DFT results

the GaP0.125As0.875–Ga0.75In0.25P heterointerface on a (001) GaAs substrate was studied in HSE06+SOC, where its electron barrier from the first layer into the second equals 0.184 eV, its hole barrier from the first layer into the second equals 0.334 eV, its calculated first layer's gap equals 1.401 eV and its calculated second layer's gap equals 1.919 eV.

Within DFT-r2SCAN, rhombohedral Tl6TeO12 in R-3 is found to have a bulk modulus of 137 GPa.

Within r2SCAN+rVV10, the triclinic Cs2PSe5 (1 0 1) surface in P-1 (Cs-terminated, with 3 Se beneath) is found to have an outer atoms move out from slab middle (Cs) of -0.33 Å.

Within DFT-r2SCAN, cubic BaPo in Fm-3m is found to have a formation energy of -1.88 eV/atom.

Within PBEsol on HSE06 bands, CB electrons in ilmenite-type ZnTiO3 in R-3 (remark: At their thermal speed the carriers would travel less than 0.5 nm between collisions, so transport in bands, which the calculation assumes, doesn't hold) is found to have a drift mobility at 300 K (a) of 4.0 cm²/(V s) and a drift mobility at 300 K (c) of 1.6 cm²/(V s).

Within DFT-HSE06, a S-site vacancy in tetragonal AlPS4 in P-42c is found to have a transition level above valence band (+1/0) of 0.75 eV, a transition level below conduction band (+1/0) of 2.97 eV, a transition level above valence band (0/-2) of 2.68 eV and a transition level below conduction band (0/-2) of 1.04 eV.

A15 Ti3Ir in Pm-3n was studied in OFR2, where its density of states within about 0.2 eV of the Fermi level equals 1.342 states/eV per atom.

tetragonal Sr2CaInO in P4/mmm was studied in r2SCAN+rVV10, where its wavelength (dip in reflectance) equals 700 nm and its reflectance (dip in reflectance) equals 32 %.

Cd3ZnS4 in C2/m was studied in DFT-PBEsol, where its volume equals 18.8 Å³/atom.

Within DFT-PBEsol, trigonal ordered Cd0.125Hg0.125Zn0.75Se in P3m1 is found to have a volume of 23.8 Å³/atom.

K2ScInCl6 in R-3 was studied in DFT-PBEsol, where its elastic constant C44 equals 6.11 GPa, its highest zone-centre vibration of the computed cell equals 271.4 cm⁻¹, its Poisson's ratio (Hill average) equals 0.361, its longitudinal speed of sound in a polycrystal equals 3.222 km/s, its transverse speed of sound in a polycrystal equals 1.501 km/s and its elastic Debye temperature equals 162.0 K.

Within DFT-r2SCAN, Nb12In3Sn in Pmmm is found to have a magnetic moment of 0.13 μB/atom.

Within r2SCAN+rVV10 with HSE06 band edges, interstitial Sc in ScOCl in Pmmn (in the growth that favours it most) (remark: further charges may be stable) is found to have a formation energy with Fermi level at valence band top (charge +3) of -10.82 eV, a formation energy with Fermi level at valence band top (charge +2) of -7.73 eV, a formation energy with Fermi level at valence band top (charge +1) of -3.45 eV and a formation energy with Fermi level at valence band top (charge 0) of 1.67 eV.

monoclinic Sc2Cu2Zn3 in C2/m was studied in DFT-r2SCAN, where its quadrupole coupling size (Cu) equals 18.8 MHz and its highest NQR line (Cu) equals 10.0 MHz.

Within DFT-r2SCAN, the monoclinic RbVO2(SeO4)·3H2O (1 0 0) surface in P2_1 (H-terminated, with O and O beneath, from the bulk band edges) is found to have a surface electron affinity of 4.02 eV.

P-type carriers in trigonal SrAl2H2 in P-3m1 was studied in HSE06+SOC, where its Seebeck coefficient at 300 K (doping 1e+18 per cm³) equals -25 μV/K, its Seebeck coefficient at 300 K (doping 1e+19 per cm³) equals -23 μV/K, its Seebeck coefficient at 300 K (doping 1e+20 per cm³) equals 4 μV/K and its Seebeck coefficient at 300 K (doping 1e+21 per cm³) equals 16 μV/K.

Within r2SCAN+rVV10, a hexagonal Nb3Se4(10-10)/cubic Rb2Te(110) stack is found to have a shortest distance across of 3.22 Å and an interface dipole of 1.69 eV.

A La dopant on a Ca site in monoclinic Na2Ca3B5O8(SO4)2(OH)2Cl in C2/c (8f site, fractional coordinates 0.09, 0.26, 0.6) was studied in r2SCAN with HSE06 band edges, where its unpaired electrons (charge +1) equals 0.00, its unpaired electrons (charge 0) equals 1 and its unpaired electrons (charge -1) equals 0.00.

CuNb3O8 in P21/c was studied in DFT-r2SCAN, where its nearest neighbours (Nb–O) equals 1.84 Å and its nearest neighbours (Cu–O) equals 2.08 Å.

orthorhombic Hf2NiN in Cmcm was studied in DFT-r2SCAN, where its formation energy equals -1.14 eV/atom.

Within r2SCAN+U, cubic Rb4CaMn3F12 in Im-3m is found to have a magnetic moment of 0.00 μB/atom.

monoclinic FeVTe3 in P2_1/m was studied in r2SCAN+rVV10, where its magnetic moment equals 0.00 μB/atom.

tetragonal LaMnGe in P4/nmm (-1% uniaxial strain parallel to [001]) was studied in DFT-r2SCAN (remark: doubtful: it relaxed to a cell whose proportions differ from the given one's by over 8%), where its calculated band gap equals 0.00 eV.

orthorhombic Ag3PSe4 in Pmn2_1 was studied in r2SCAN+SOC (remark: The undoped crystal's own electrons and holes change the coefficient by 10 μV/K or more up to 10¹⁹ per cm³ at 900 K, and the second set's often at heavier doping and lower temperature too. Those values hang on the gap, and on giving electrons and holes the same relaxation time. r2SCAN usually makes a gap too narrow. HSE06 gives these bands a gap of 1.40 eV), where its undoped Seebeck coefficient (600 K) equals -493 μV/K and its undoped Seebeck coefficient (900 K) equals -341 μV/K.